{"compound": "TiCu2Al", "space_group": "Fm-3m", "system": "on the lattice of TiIr2Al", "method": "LDA (VWN)", "N(E) within ~0.2 eV of E_F [states/eV per atom]": 0.457, "average Fermi velocity [10⁵ m/s]": 4.674}